Within r2SCAN meta-GGA, Hf2PS in R3m is found to have a unit cell volume (hexagonal axes, 12 atoms) of 211.8 Å³.

Within r2SCAN meta-GGA, BiPdSc in P6_3/mmc, hexagonal is found to have a volume of the unit cell of 127.3 Å³ and a number of atoms in the cell of 6.

Ni2Cu2LuLa in P-3m1, trigonal was studied in r2SCAN meta-GGA, where its unit-cell volume equals 108.7 Å³ and its number of formula units Z equals 1.

Al2PdLa in Cmcm, orthorhombic was studied in r2SCAN meta-GGA, where its conventional cell volume equals 350.9 Å³, its number of atoms in the cell equals 16 and its volume per atom equals 21.93 Å³.

PtMgLiSb in F-43m, cubic was studied in r2SCAN meta-GGA, where its conventional cell volume equals 272.1 Å³ and its number of formula units Z equals 4.

Within r2SCANh, Th3InN5 in P4/ncc, tetragonal is found to have a unit cell volume (Z = 4) of 590.4 Å³.

Within PET-OMat-S (machine-learned potential), Ta2Nb2VN5 in P-6m2 is found to have a unit cell volume of 105.9 Å³ and a number of formula units Z of 1.

MgCaSeS in R3m, rhombohedral was studied in r2SCAN+rVV10, where its unit cell volume (hexagonal axes) equals 257.8 Å³ and its number of formula units Z equals 3.

scheelite-type WEuO4 was studied in revPBE+D3 (remark: D3 may have made this false), where its cell volume (24 atoms) equals 343.2 Å³.

ZnAgLaSr in Pm, monoclinic was studied in BEEF-vdW, where its unit cell volume (Z = 1) equals 122.4 Å³.

pyrochlore TaNaO3 was studied in MACE-MPA-0+D3(BJ) (machine-learned potential), where its conventional cell volume (Z = 16) equals 1138 Å³.

Within WC, Al5As3Se3 in Pmm2, orthorhombic is found to have a volume of the conventional unit cell of 262.6 Å³ and a number of atoms in the cell of 11.

BaLaFeO4 in I4mm was studied in HSE06 hybrid DFT, where its cell volume equals 203.7 Å³ and its number of formula units Z equals 2.

ordered GaP0.4As0.6 in R3m, rhombohedral was studied in DFT (PBEsol), where its volume of the unit cell (hexagonal axes, 30 atoms) equals 648.2 Å³.

Hf2SnSiO8 in Imm2, orthorhombic was studied in r2SCAN meta-GGA, where its unit-cell volume equals 269.3 Å³ and its number of formula units Z equals 2.

Within PET-OMat-S+D3(BJ) (machine-learned potential), C5H5NO3S in P21/c is found to have a volume of the conventional unit cell of 577.7 Å³, a number of formula units Z of 4 and a volume per atom of 9.628 Å³.

Within r2SCAN meta-GGA, rock-salt ZrN is found to have a cell volume (Z = 4) of 96.55 Å³.

Zn7Mo6O24 in P-1 was studied in r2SCANh, where its unit cell volume equals 506.9 Å³ and its number of atoms in the cell equals 37.

ZnSrOS in Cmcm, orthorhombic was studied in DFT-LDA, where its volume of the unit cell equals 265.6 Å³ and its number of atoms in the cell equals 16.

Within Stillinger-Weber (force field), ZnHg2Cd3Se6 in P3m1, trigonal is found to have a unit-cell volume of 322.9 Å³ and a number of formula units Z of 1.

Within DFT (PBEsol), ordered Sn0.4Si0.1Ge0.5 in Cm, monoclinic is found to have a unit cell volume of 537.6 Å³, a number of atoms in the cell of 20 and a volume per atom of 26.88 Å³.

Zn2HgLiBS5 in P1, triclinic was studied in r2SCAN+rVV10, where its cell volume (Z = 1) equals 184.3 Å³.

Within r2SCAN meta-GGA, cubic antiperovskite ZnNi3N is found to have a unit cell volume (5 atoms) of 51.65 Å³.

SrCa3 in Pm-3m was studied in DFT (PBE), where its cell volume equals 180.7 Å³ and its number of atoms in the cell equals 4.